Simulation summary

| Crystal | Space group | Method | Result |
|---|---|---|---|
| Hf2InC | R3m, #160 | PBEsol | unit cell volume (hexagonal axes, 12 atoms) 206.8 Å³ |
| Cs2HfClBr5 | I4mm | vdW-DF-cx | unit cell volume (Z = 2) 605.6 Å³ |
| BaFe2S3 | Cmcm, #63 | CHGNet 0.3.0 (machine-learned potential) | unit cell volume 500.9 Å³; number of formula units Z 4 |
| paraelectric LiNbO3 | R-3c, #167 | MACE-MPA-0+D3(BJ) (machine-learned potential) | unit cell volume (hexagonal axes) 327.3 Å³; number of atoms in the cell 30 |
| FeVTe3 | P2_1/m, #11 | r²SCAN+rVV10 | unit cell volume 258.6 Å³; number of atoms in the cell 10 |
| TiNbPt6 | P4/mmm, #123 | HSE06 | unit cell volume (8 atoms) 121.8 Å³ |
| InAsF6 | R-3 | r²SCAN+rVV10 | unit cell volume (hexagonal axes, Z = 3) 346.3 Å³; volume per atom 14.43 Å³ |
| Y4PS | C2/m | r²SCAN+rVV10 | unit cell volume (Z = 2) 320.2 Å³; volume per atom 26.68 Å³ |
| PtTe6 | R-3 | r²SCAN+rVV10 | unit cell volume (hexagonal axes) 590.9 Å³; number of atoms in the cell 21 |
| WMoRuNi | Pmm2, #25 | PET-OMat-S (machine-learned potential) | unit cell volume (4 atoms) 56.58 Å³; volume per atom 14.15 Å³ |
| KAlBiH | P3m1, #156 | r²SCANh | unit cell volume (Z = 1) 105.2 Å³ |
| Rh7VSe36Cl24 | P1 | r²SCAN+rVV10 | unit cell volume (Z = 1) 1771 Å³ |
| Tl4HgBr6 | Im-3m, #229 | r²SCAN+rVV10 | unit cell volume 797.9 Å³; number of atoms in the cell 22 |
| Ga4Al2PBi5 | R3, #146 | PET-OMat-S (machine-learned potential) | unit cell volume (hexagonal axes, 36 atoms) 1124 Å³ |
| rhombohedral Ba2BiTaO6 | - | r2SCAN | unit cell volume (hexagonal axes) 473.4 Å³; number of formula units Z 3 |
| Ca4TiN4 | P-1 | r2SCAN | unit cell volume 282.1 Å³; number of formula units Z 2; volume per atom 15.67 Å³ |
| Mn2NiAg | P4/mmm | LDA | unit cell volume (4 atoms) 51.93 Å³ |
| ZrZnGa2 | P4/mmm, #123 | AM05 | unit cell volume 64.69 Å³; number of formula units Z 1; volume per atom 16.17 Å³ |
| Nb2GaN | P6_3/mmc, #194 | PET-OMAD-S (machine-learned potential) | unit cell volume 110.2 Å³; number of atoms in the cell 8 |
| PtZr7O16 | P1, #1 | r2SCAN | unit cell volume 282.2 Å³; number of formula units Z 1; volume per atom 11.76 Å³ |
| CaRhAs | Pnma | r2SCAN | unit cell volume (Z = 4) 224.4 Å³ |
| CoMg4 | Pm-3m | HSE06 | unit cell volume 108.4 Å³; number of atoms in the cell 5; volume per atom 21.67 Å³ |
| K2NiIrO6 | C2/c, #15 | r²SCAN+U | unit cell volume 575.6 Å³; number of atoms in the cell 40 |
| Th2Te2BrCl3 | Cm | r²SCAN+rVV10 | unit cell volume 495.7 Å³; number of formula units Z 2 |